Nd4Mg3Co2 (P2/m) by LDA (remark: 4f moments left out) => net magnetic moment 0.00 μB/formula unit
Sr2PbO4-type cadmium stannate by r2SCAN+rVV10 => net moment 0.00 μB/formula unit
silver indium arsenide (Ag$_2$InAs) (Pmm2) by r2SCAN+rVV10 => net moment per formula unit 0.00 μB
barium neptunium fluoride (BaNpF$_6$) (Fm$\bar{3}$m) by r2SCAN => magnetic moment 3.00 μB/formula unit
ZrTiN2 (P4/mmm) by r2SCAN => magnetic moment 0.00 μB per formula unit
Ca2IrPd7Al2 (Pmmm) by revTPSS => total magnetic moment per formula unit 0.00 μB
LaPtGeSi$_2$ (P4/nmm) by PBEsol => total spin moment per formula unit 0.00 μB
Rb2NdScSe4 (R-3m) by r2SCAN+rVV10 (remark: 4f moments left out) => net magnetic moment per formula unit 0.00 μB
calcium plutonium titanium nitride (Ca$_2$PuTiN$_4$) (P2/m) by r2SCAN => magnetic moment 4.0 μB per formula unit
cerium tin oxide (Ce$_2$SnO$_2$) (I4/mmm) by r2SCAN => total spin moment per formula unit 0.00 μB
K2ZnGeTe4 (I-42m) by r2SCAN => magnetic moment 0.00 μB/formula unit
intermetallic IrRhCo$_2$ (R$\bar{3}$m) by vdW-DF2 (remark: another spin order may be lower) => total magnetic moment 4.71 μB/formula unit